Calculated properties

compound & space group & case & theory & remark & result \\
\hline
InAlN2 & I-42d & interstitial N (N_i) & hybrid DFT (HSE06) & - & (2+/+) double donor level above the valence band 0.62 eV; (2+/+) double donor level below the conduction band 1.91 eV; (+/0) donor level above the valence band 1.99 eV; (+/0) donor level below the conduction band 0.54 eV \\
Cs3Y(PO4)2 & P2_1 & substitutional Zr impurity at the Y site (Zr_Y), 2a position with (x, y, z) = (0.16, 0.15, 0.66) & r²SCAN with HSE06 band edges & - & (+/0) donor level above the valence band 5.21 eV; (+/0) donor level below the conduction band 1.04 eV; (0/-) acceptor level above the valence band 6.18 eV; (0/-) acceptor level below the conduction band 0.08 eV \\
SiSe2 & P2_1/c & Si on the Se site (Si_Se), 4e Wyckoff site, (x, y, z) = (0.49, 0.19, 0.73) & r²SCAN+rVV10 with HSE06 band edges & - & (-/2-) double acceptor level above the valence band 2.67 eV; (-/2-) double acceptor level below the conduction band 0.58 eV \\
SrMgB2O5 & P2_1/c & missing O atom (v_O), 4e Wyckoff site, (x, y, z) = (0.15, 0.62, 0.87) & hybrid DFT (HSE06) & - & (2+/0) transition level above the valence band 3.44 eV; (2+/0) transition level below the conduction band 3.18 eV; (0/-) acceptor level above the valence band 6.17 eV; (0/-) acceptor level below the conduction band 0.45 eV; (-/2-) double acceptor level above the valence band 6.27 eV; (-/2-) double acceptor level below the conduction band 0.35 eV \\
silicon-oxygen glass (33.3 at.% Si and 66.7 at.% O) & - & substitutional Ce impurity at the Si site (Ce_Si), average over sites & DFT (r2SCAN) & the same calculation in HSE06 failed its lab check; a learned potential made the glass & (+/0) donor level above the valence band 0.07 eV; (0/-) acceptor level above the valence band 4.08 eV \\
tetragonal SrSnO3 & - & missing Sn atom (v_Sn) & r²SCAN with HSE06 band edges & - & (3-/4-) transition level above the valence band 1.91 eV; (3-/4-) transition level below the conduction band 1.57 eV \\
Hf2ON2 & P1 & interstitial N & hybrid DFT (HSE06) & further charges may be stable & (3+/+) transition level above the valence band 1.13 eV; (3+/+) transition level below the conduction band 2.03 eV; (+/-) transition level above the valence band 1.58 eV; (+/-) transition level below the conduction band 1.59 eV \\
ZrSnS3 & Pnma & Sn on the Zr site (Sn_Zr) & r²SCAN+rVV10 with HSE06 band edges & - & (0/-) acceptor level above the valence band 1.24 eV; (0/-) acceptor level below the conduction band 0.29 eV; (-/2-) double acceptor level above the valence band 1.32 eV; (-/2-) double acceptor level below the conduction band 0.21 eV \\
perovskite LaRhO3 & - & substitutional F impurity at the O site (F_O), 8d site (0.2, 0.55, 0.7) & hybrid DFT (HSE06) & further charges may be stable & (+/0) donor level above the valence band 1.56 eV; (+/0) donor level below the conduction band 0.57 eV \\
Zn2SnO4 & Cmmm & substitutional Al impurity at the Zn site (Al_Zn) & r²SCAN with HSE06 band edges & further charges may be stable & (+/0) donor level above the valence band 2.47 eV; (+/0) donor level below the conduction band 0.01 eV \\
Hf2(CN2)N2 & P-3m1 & Ni on Hf's site & r²SCAN with HSE06 band edges & - & (-/2-) double acceptor level above the valence band 1.49 eV; (-/2-) double acceptor level below the conduction band 2.05 eV; (2-/3-) triple acceptor level above the valence band 2.98 eV; (2-/3-) triple acceptor level below the conduction band 0.57 eV; (3-/4-) transition level above the valence band 3.51 eV \\
AgCuCdSiTe4 & I-4 & Cd on the Ag site (Cd_Ag) & hybrid DFT (HSE06) & - & (+/0) donor level above the valence band 1.15 eV; (+/0) donor level below the conduction band 0.01 eV \\
InGaZnO4 & P2/m & substitutional Li impurity at the Zn site paired with a substitutional N impurity at the O site (Li_Zn–N_O), alloy with ordered site occupancy & PBE0 & - & (3+/-) transition level above the valence band 1.65 eV; (-/2-) double acceptor level above the valence band 3.26 eV \\
Pd3P2S8 & P-3m1 & substitutional As impurity at the S site (As_S), 6i site at (0.18, 0.82, 0.19) & r²SCAN+rVV10 with HSE06 band edges & - & (+/0) donor level above the valence band 0.65 eV; (+/0) donor level below the conduction band 1.95 eV; (0/-) acceptor level above the valence band 1.12 eV; (0/-) acceptor level below the conduction band 1.48 eV \\
DyPtSb & F-43m & C on Sb's site & r²SCAN with HSE06 band edges & 4f levels left out & (0/-) acceptor level above the valence band 0.01 eV; (0/-) acceptor level below the conduction band 0.76 eV \\
Rb2Sb2Se3S & P1 & H at an interstitial site (H_i) & r²SCAN+rVV10 with HSE06 band edges & - & (+/-) transition level above the valence band 1.20 eV; (+/-) transition level below the conduction band 0.95 eV \\
Ba4TiSb4 & P4_2/nmc & substitutional Te impurity at the Sb site (Te_Sb) & r²SCAN+rVV10 with HSE06 band edges & further charges may be stable & (+/0) donor level above the valence band 0.82 eV; (+/0) donor level below the conduction band 0.26 eV \\
BaMgO2 & Cmcm & Li on Mg's site & DD-RSH-CAM & further charges may be stable & (0/-) acceptor level above the valence band 2.12 eV; (0/-) acceptor level below the conduction band 4.11 eV \\
Lu3Al5O12 & Ia-3d & H at an interstitial site (H_i) & hybrid DFT (HSE06) & - & (+/-) transition level above the valence band 4.43 eV; (+/-) transition level below the conduction band 2.20 eV \\
Zn2SiO4-III & Pnma & missing Zn atom (v_Zn) & r²SCAN with HSE06 band edges & - & (-/2-) double acceptor level above the valence band 2.36 eV; (-/2-) double acceptor level below the conduction band 2.34 eV \\
huanzalaite (MgWO4) & - & missing O atom (v_O), Wyckoff site 4g, x = 0.28, y = 0.39, z = 0.06 & hybrid DFT (HSE06) & further charges may be stable & (2+/+) double donor level above the valence band 3.14 eV; (2+/+) double donor level below the conduction band 1.71 eV; (+/0) donor level above the valence band 3.60 eV; (+/0) donor level below the conduction band 1.25 eV \\
β-Ga2O3 & C2/m & C on O's site next to Mg on Ga's site & PBE0 & the host may rearrange around C_O–Mg_Ga(+3) & (3+/2+) triple donor level above the valence band 2.76 eV \\
Be2PN3 & Cmc2_1 & missing N atom (v_N), site multiplicity 8, Wyckoff letter b, coordinates 0.16, 0.17, 0.38 & DD-RSH-CAM & further charges may be stable & (-/3-) transition level above the valence band 5.55 eV; (-/3-) transition level below the conduction band 1.76 eV \\
LiGaSi2O6 clinopyroxene & C2/c & missing Li atom (v_Li) & DD-RSH-CAM & further charges may be stable; The perfect crystal gains by a distortion that a defect or a carrier set off in another calculation, so it is probably unstable at 0 K, and these numbers are for the undistorted form & (0/-) acceptor level above the valence band 2.62 eV; (0/-) acceptor level below the conduction band 6.20 eV \\
InGa7N8 & Cm & H at an interstitial site (H_i) & hybrid DFT (HSE06) & further charges may be stable & (+/-) transition level above the valence band 2.63 eV; (+/-) transition level below the conduction band 0.06 eV \\
Be2Ge2As3P & C2 & missing Ge atom (v_Ge) & hybrid DFT (HSE06) & further charges may be stable & (+/0) donor level above the valence band 0.19 eV; (+/0) donor level below the conduction band 1.14 eV \\
Dion–Jacobson CsBa2Ta3O10 & - & substitutional N impurity at the O site (N_O), 2e Wyckoff site, (x, y, z) = (0, 0.5, 0.5) & hybrid DFT (HSE06) & further charges may be stable & (0/-) acceptor level above the valence band 1.40 eV; (0/-) acceptor level below the conduction band 1.98 eV \\
SrBiO2Br & Cmcm & Br on the O site (Br_O) & hybrid DFT (HSE06) & further charges may be stable & (+/-) transition level above the valence band 3.00 eV; (+/-) transition level below the conduction band 1.26 eV \\
RbBSe3 & P2_1/c & missing B atom (v_B) & hybrid DFT (HSE06) & further charges may be stable & (2-/3-) triple acceptor level above the valence band 2.14 eV; (2-/3-) triple acceptor level below the conduction band 0.36 eV \\
Ca8AsP3I4 & R-3m & substitutional C impurity at the P site (C_P) & r²SCAN+rVV10 with HSE06 band edges & - & (+/0) donor level above the valence band 0.38 eV; (+/0) donor level below the conduction band 1.89 eV; (0/-) acceptor level above the valence band 1.15 eV; (0/-) acceptor level below the conduction band 1.12 eV \\
RuP3 & P-1 & substitutional O impurity at the P site (O_P), 2i site at (0.18, 0.05, 0.94) & r²SCAN with HSE06 band edges & further charges may be stable & (+/0) donor level above the valence band 1.28 eV; (+/0) donor level below the conduction band 0.64 eV \\
monoclinic ZnSiO3 pyroxene & - & Si on the Zn site (Si_Zn), 4e Wyckoff site, (x, y, z) = (0, 0.77, 0.25) & DD-RSH-CAM & further charges may be stable & (2+/0) transition level above the valence band 6.43 eV; (2+/0) transition level below the conduction band 1.39 eV \\